Crystal, Space group, Theory, Result
YZr2Rh, No. 71, r2SCAN, unscreened plasma energy of free electrons 4.26 eV; least unscreened plasma energy over polarisations 3.66 eV; lowest plasmon 13.55 eV; plasmonic quality −ε1/ε2 at 633 nm 0.18; sunlight absorbed by an opaque piece 40 %; daylight through a 10 nm film 24 %
ZrGa2Al6, No. 12, r2SCAN, unscreened plasma energy of free electrons 5.49 eV; least unscreened plasma energy over polarisations 4.45 eV; lowest plasmon 15.46 eV; plasmonic quality −ε1/ε2 at 633 nm 0.21; sunlight absorbed by an opaque piece 28 %; daylight through a 10 nm film 8 %
La2YAg2, No. 127, r2SCAN, unscreened plasma energy of free electrons 2.50 eV; least unscreened plasma energy over polarisations 2.45 eV; lowest plasmon 11.20 eV; plasmonic quality −ε1/ε2 at 633 nm 0.64; sunlight absorbed by an opaque piece 36 %; daylight through a 10 nm film 39 %
Ag7Ga3, No. 12, r2SCAN, unscreened plasma energy of free electrons 6.99 eV; least unscreened plasma energy over polarisations 6.23 eV; lowest plasmon 9.50 eV; plasmonic quality −ε1/ε2 at 633 nm 1.7; sunlight absorbed by an opaque piece 18 %; daylight through a 10 nm film 28 %
Y2ScAl3, No. 123, r2SCAN, unscreened plasma energy of free electrons 3.51 eV; least unscreened plasma energy over polarisations 3.01 eV; lowest plasmon 13.90 eV; sunlight absorbed by an opaque piece 42 %; daylight through a 10 nm film 17 %; width of hyperbolic range 0.00 eV
Mg2RhIn, No. 119, r2SCAN, unscreened plasma energy of free electrons 5.05 eV; least unscreened plasma energy over polarisations 4.11 eV; lowest plasmon 13.55 eV; sunlight absorbed by an opaque piece 46 %; daylight through a 10 nm film 20 %; width of hyperbolic range 0.00 eV
In8GaSn6, R-3, r2SCAN, unscreened plasma energy of free electrons 4.76 eV; least unscreened plasma energy over polarisations 4.37 eV; lowest plasmon 11.92 eV; plasmonic quality −ε1/ε2 at 633 nm 1.2; sunlight absorbed by an opaque piece 18 %; daylight through a 10 nm film 11 %
TaCoGa5, P4/mmm, r2SCAN, unscreened plasma energy of free electrons 4.85 eV; least unscreened plasma energy over polarisations 3.18 eV; lowest plasmon 15.66 eV; sunlight absorbed by an opaque piece 41 %; daylight through a 10 nm film 23 %; width of hyperbolic range 0.00 eV
rhombohedral Bi, R-3m, r2SCAN+rVV10, unscreened plasma energy of free electrons 2.12 eV; least unscreened plasma energy over polarisations 1.95 eV; lowest plasmon 13.83 eV; plasmonic quality −ε1/ε2 at 633 nm 0.48; sunlight absorbed by an opaque piece 26 %; daylight through a 10 nm film 9 %
Sc3P2Te, P63/mmc, r2SCAN, unscreened plasma energy of free electrons 3.02 eV; least unscreened plasma energy over polarisations 0.46 eV; lowest plasmon 17.44 eV; interband onset 0.70 eV; sunlight absorbed by an opaque piece 59 %; daylight through a 10 nm film 44 %
Nb4Zn2C, No. 227, r2SCAN, unscreened plasma energy of free electrons 2.12 eV; lowest plasmon 19.51 eV; plasmonic quality −ε1/ε2 at 633 nm 0.04; sunlight absorbed by an opaque piece 41 %; daylight through a 10 nm film 19 %; mean interband ε2 from 800 to 2500 nm 43
Pu2SbTe, No. 123, r2SCAN+rVV10, unscreened plasma energy of free electrons 1.78 eV; least unscreened plasma energy over polarisations 1.40 eV; lowest plasmon 12.75 eV; sunlight absorbed by an opaque piece 64 %; daylight through a 10 nm film 44 %; width of hyperbolic range 0.00 eV